Simulation summary

compound & space group & system & functional & remark & result \\
\hline
monolayer HfSe2 on In(101) & - & - & r2SCAN+rVV10 & - & unrelaxed work of separation 0.470 J/m²; spacing 3.08 Å; work function of the contact 3.92 eV; change of vacuum level on adding the sheet 0.942 eV \\
Ga3Ge & P63/mmc & - & r²SCAN & - & formation energy 0.26 eV per atom \\
Ca$_3$BBiO$_3$ & #194 & - & PBEsol & doubtful: two programs disagree under PBEsol & lowest optical phonon at the zone centre (negative if imaginary) 47.08 cm⁻¹ \\
VCu & #11 & - & r²SCAN & - & density 7.52 g/cm³ \\
Cs$_3$LaBi$_2$Se$_6$ & #12 & - & HSE06 & - & calculated least direct gap 2.60 eV \\
Na2Mg2WO6 & C2/m & - & r²SCAN & - & field gradient Vzz (Na) -0.93 ×10²¹ V/m²; field gradient's asymmetry (Na) 0.40; quadrupole coupling size (Na) 2.35 MHz; highest NQR line (Na) 1.21 MHz; field gradient Vzz (Mg) 0.91 ×10²¹ V/m²; field gradient's asymmetry (Mg) 0.23 \\
(100) LaYSbO$_2$ surface & #107 & 9.8 Å thick film & PBEsol & - & density of states within about 0.2 eV of the Fermi level 0.197 states/eV per atom \\
LaAgAl$_3$ & #63 & - & r²SCAN & - & resistivity times mean free path along worst axis 21.0 ×10⁻¹⁶ Ω m² \\
C2H9AgN2O2 & P21/c & - & r2SCAN+rVV10 & - & electron density of states mass 0.83 m_e; effective density of conduction states at 300 K 1.9e+19 per cm³; distance to the next conduction band 0.55 eV; hole mass 1.4 m_e; hole density of states mass 4.9 m_e; effective density of valence states at 300 K 2.7e+20 per cm³ \\
Ba$_2$PdRhO$_6$ & #12 & - & r²SCAN & - & volume 13.8 Å³ per atom \\
GaBiSe$_2$ & #166 & - & GAM & doubtful: the gap is so narrow that the bands may be inverted & electron effective mass 0.12 electron masses \\
Au(111) [Fm-3m]/BeSe(110) [F-43m] stack & - & - & r2SCAN+rVV10 with HSE06 band edges & this method failed a lab check: a barrier's change between two metals on one substrate & electron barrier 1.85 eV; hole barrier 1.49 eV \\
LaAgCdAs2 & P3m1 & - & PBEsol & - & hole mass (harmonic mean over directions) 0.148 m_e; shear modulus (Hill average) 28.13 GPa; Young's modulus (Hill average) 74.86 GPa; elastic constant C11 134.3 GPa; elastic constant C12 47.12 GPa \\
C12H11CuIN3O & P-1 & - & HSE06 & - & calculated least direct gap 2.82 eV; calculated band gap with spin-orbit coupling 2.77 eV; calculated least direct gap with spin-orbit coupling 2.77 eV \\
Hf$_2$NbBi & #123 & - & r²SCAN & - & plasma frequency 4.29 eV; rms Fermi velocity 5.17 ×10⁵ m/s; resistivity times mean free path 14.5 ×10⁻¹⁶ Ω m²; lowest plasma frequency 3.78 eV; highest plasma frequency 5.16 eV; resistivity times mean free path along best axis 10.8 ×10⁻¹⁶ Ω m² \\
BaSrZnSe3 & Pnma & - & r2SCAN+rVV10 & - & elastic constant (C44) 22.0 GPa; elastic constant (C55) 29.5 GPa; elastic constant (C66) 26.0 GPa \\
La2Pd5Si2 & P4/mmm & neutral La vacancy (12-fold site), 36-atom cell & r²SCAN & - & density of states within about 0.4 eV of the Fermi level 0.507 states/eV per atom \\
In3Ga2AlN6 & P3m1 & - & HSE12s & - & calculated band gap 1.37 eV \\
CoU2S5 & C2/c & - & r²SCAN & - & sizes of spin moments (with spin-orbit coupling, Co) 1.19 μB; sizes of spin moments (with spin-orbit coupling, U) 1.74 μB; net spin moment (with spin-orbit coupling) 4.80 μB per formula unit \\
calcium thioaluminate (CaAl$_2$S$_4$) & #62 & at T = 600 K & r²SCAN & - & lattice thermal conductivity 2.0 W/(m K); isotopically pure lattice thermal conductivity 2.1 W/(m K); lattice thermal conductivity in 100 nm grains 1.7 W/(m K); lattice thermal diffusivity 1.1 mm²/s; isochoric heat capacity 1.85 MJ/(m³ K); heat capacity weighted anharmonic linewidth percent of frequency 4.5 \\
Ti$_3$TaNb$_4$ & #71 & - & r²SCAN & - & states at the Fermi level per eV per atom of its element (Ti 3d) 1.39; states at the Fermi level per eV per atom of its element (Ta 5d) 1.12; states at the Fermi level per eV per atom of its element (Nb 4d) 1.04 \\
NaCl-type scandium antimonide & - & - & HSE06 with spin–orbit coupling & - & undoped conductivity over relaxation time (300 K) 140 ×10¹⁸ per Ω m s; undoped conductivity over relaxation time (600 K) 140 ×10¹⁸ per Ω m s; undoped conductivity over relaxation time (900 K) 140 ×10¹⁸ per Ω m s \\
Ba$_4$As$_3$ & #220 & - & r2SCAN+rVV10 & - & shear modulus 15 GPa; Young's modulus 40 GPa \\
rhodium trifluoride (RhF$_3$) & #167 & - & r²SCAN & - & static dielectric constant 6.7 \\